Formula & Symmetry & Functional & Remark & Result \\
\hline
CuB4As3S2 & I-4m2 & r2SCAN meta-GGA & - & cell volume 279.2 Å³; number of atoms in the cell 20; volume per atom 13.96 Å³ \\
K$_2$PbF$_2$Cl$_2$ & I4/mmm & GGA-PBEsol & - & volume of the conventional unit cell 367.7 Å³; number of formula units Z 2 \\
Cu$_4$Ga & I-42m & GGA-PBEsol & - & unit cell volume (10 atoms) 135.4 Å³ \\
CaAlSiH & P3m1 & GGA-PBEsol & - & volume of the unit cell (Z = 1) 66.88 Å³ \\
TiIr2Al & I4/mmm & r2SCAN meta-GGA & - & volume of the unit cell (Z = 2) 113.9 Å³ \\
Ta3Ru & Pm-3n & PET-OMat-S (machine-learned potential) & - & unit-cell volume 137.8 Å³; number of formula units Z 2 \\
Sc$_4$Pt$_3$ & R-3m & r²SCAN+SOC & - & unit cell volume (hexagonal axes, Z = 3) 407.8 Å³ \\
Ta$_6$OsRu & P4/mmm & PET-OMat-S (machine-learned potential) & - & unit cell volume (8 atoms) 137.2 Å³ \\
Ge$_2$SnSi$_5$ & Cm & GGA-PBEsol & - & volume of the conventional unit cell 376.8 Å³; number of formula units Z 2 \\
RbCrMo2O8 & P-3 & r²SCAN+rVV10 & - & volume of the unit cell (12 atoms) 189.5 Å³ \\
Sr2Al2GeO7 & P21 & r2SCAN meta-GGA & - & volume of the unit cell (24 atoms) 335.3 Å³; volume per atom 13.97 Å³ \\
Pd5PbGe & P4/mmm & MACE-MPA-0 (machine-learned potential) & - & unit cell volume (7 atoms) 119.8 Å³; volume per atom 17.11 Å³ \\
beta-lead(II) oxide & - & r²SCAN+D3(BJ) & - & volume of the conventional unit cell 155.0 Å³; number of formula units Z 4 \\
A15 Nb$_3$Ir & - & PBE+D3 & - & unit-cell volume 133.4 Å³; number of formula units Z 2 \\
Ac$_2$Pt$_3$Si & R-3m & r2SCAN meta-GGA & - & unit cell volume (hexagonal axes) 376.2 Å³; number of formula units Z 3 \\
TaPt$_6$Cu & P4/mmm & r2SCAN meta-GGA & - & unit-cell volume 120.1 Å³; number of atoms in the cell 8 \\
NSe & C2/c & r²SCAN+D3(BJ) & - & unit-cell volume (Z = 16) 584.8 Å³ \\
Cu$_2$GaAl$_2$ & P3m1 & MACE-MPA-0 (machine-learned potential) & - & unit cell volume (Z = 1) 74.84 Å³ \\
Sc3Mn2RuGe3 & Amm2 & r2SCAN meta-GGA & - & unit cell volume 306.2 Å³; number of atoms in the cell 18; volume per atom 17.01 Å³ \\
Eu$_3$STe$_2$ & P-3m1 & GGA-PBE & doubtful & cell volume 188.0 Å³; number of formula units Z 1; volume per atom 31.33 Å³ \\
LuHfN & P-6m2 & SevenNet-l3i5 (machine-learned potential) & - & conventional cell volume 101.6 Å³; number of atoms in the cell 6; volume per atom 16.94 Å³ \\
α-gadolinium & - & BLYP & - & unit-cell volume 68.38 Å³; number of atoms in the cell 2 \\
SrCuIrGe2 & I-4m2 & r2SCAN meta-GGA & - & volume of the unit cell (Z = 2) 189.4 Å³; volume per atom 18.94 Å³ \\
InGaAsSb & R3m & GGA-PBE & - & unit cell volume (hexagonal axes, 12 atoms) 357.8 Å³ \\